Calculated properties

Y₅CuS₄ [No. 12]; HSE06; free path beyond which half of the heat is carried at 300 K by the Boltzmann equation in HSE06 76.5 nm; share of the heat-carrying phonons' scattering that is by four-phonon collisions at 300 K by the Boltzmann equation in HSE06 7.7 %